Simulation summary

monoclinic K3Ba2UTe6 (space group C2/m) by r²SCAN+rVV10 → absolute value of the spin moment μ_S at the U site (SOC included) 1.52 μB
Ce2Te4O11 (space group C2/c) by r²SCAN+U → absolute value of the spin moment μ_S at the Ce site (SOC included) 0.93 μB, net spin moment μ_S from a spin-orbit calculation 1.98 μB per formula unit